r²SCAN+rVV10 predicts that SrPb3I2Br6 in C2/m, no. 12 has a centre of gravity of the occupied Br 4p states with respect to the top of the valence band of -1.84 eV.
r²SCAN+rVV10 predicts that cubic K2ReBr6 has a ρ of 4.52 g/cc. In the lab, K2ReBr6 (Fm-3m) shows a density of 4.4 g/cm³ (J1_1 type, X-ray density).
r²SCAN gives AlBN2 in Pmc21, no. 26 (under biaxial strain of -2.4% in the (100) plane) a lowest Γ-point phonon frequency excluding acoustic modes (imaginary reported as negative) of 266.9 cm-1, a direction-averaged lattice contribution to the thermal conductivity at 300 K of 55.32 W/m·K and an isotopically pure lattice thermal conductivity κ_pure at 300 K, averaged over x, y and z of 56.12 W/m·K.
perturbation theory (r²SCAN) predicts that AgHg2AlTe4 in I-42m, no. 121 (temperature: 600, bands: hse06, carriers: electrons, doping: 19) has an ε∞ (AMSET input) of 10.5.
r²SCAN gives γ-FeSi2 a λ_dip (reflectance) of 440 nm and a reflectance R(λ_dip) of 24 %.
GGA-PBEsol gives Ba2FeTaO6 in P4/mmm, no. 123 (under biaxial strain of +1.6% in the (001) plane) (remark: not the ground state) a net magnetic moment μ of 0.4 μB/atom.
HSE06 with spin–orbit coupling predicts that SrMg3Si2 in C2/m, no. 12 has an electrical conductivity per relaxation time σ/τ of the undoped material in its most conductive direction at 300 K of 190 ×10¹⁸ per Ω m s, an electrical conductivity per relaxation time σ/τ of the undoped material in its most conductive direction at 600 K of 190 ×10¹⁸ per Ω m s, an electrical conductivity per relaxation time σ/τ of the undoped material in its most conductive direction at 900 K of 180 ×10¹⁸ per Ω m s, an undoped electrical conductivity normalised by relaxation time τ (second principal axis, 300 K) of 190 ×10¹⁸ per Ω m s, an undoped electrical conductivity normalised by relaxation time τ (second principal axis, 600 K) of 180 ×10¹⁸ per Ω m s and an undoped electrical conductivity normalised by relaxation time τ (second principal axis, 900 K) of 160 ×10¹⁸ per Ω m s.
r²SCAN predicts that SmZrF7 in P21, no. 4 has an electron polaron coupling constant α of 10.4, a Fröhlich polaron coupling constant for holes of 25.8 and an average LO phonon energy of 51 meV.
r²SCAN with spin–orbit coupling gives Tl2CdF4 in I4/mmm a valence-band spin-splitting energy of 0.00 meV, a valence-band spin-splitting strength αv of 0.00 eV Å, a spin-orbit-induced spin splitting in the conduction band of 0.00 meV and a conduction-band spin-splitting coefficient α of 0.00 eV Å.
r²SCAN gives Fe4Al3Ge in P4/mmm, no. 123 an average QTAIM atomic volume of Fe of 16.0 Å3, an average QTAIM atomic volume of Al of 7.0 Å3 and an average QTAIM atomic volume of Ge of 13.5 Å3.
r²SCAN with HSE06 band edges gives substitutional As on the N site (As_N) in wurtzite GaN in P63mc, no. 186 a N_unpaired (q = +2) of 0.00, a N_unpaired (q = +1) of 1 and a N_unpaired (q = 0) of 0.00.
r²SCAN gives Rh2TiS4 in C2/m, no. 12 a compression modulus of 104 GPa.
r²SCAN predicts that a neutral Mg vacancy defect (v_Mg) in Mg5Au4Ge in C2/m, no. 12 has a change in total supercell magnetisation on introducing a vacancy of 0.00 Bohr magnetons.
r²SCAN gives CeTcIrSi2 in I-4m2 an average volume per atom of 17 A^3/atom.
r²SCAN predicts that YTa4C4 in I4/m has a ΔHf of -0.7 eV per atom.
vdW-DF-cx predicts that InBiV2O8 in I-4, no. 82 (superlattice with 1/1 periodicity) has an electron effective mass of 1.29 m₀.